[r²SCANh] HgTa4O11 (Ima2): cell volume (64 atoms) = 793.6 Å³
[DFT (r2SCAN)] orthorhombic silicon diarsenide (Pbam): cell volume (Z = 8) = 593.8 Å³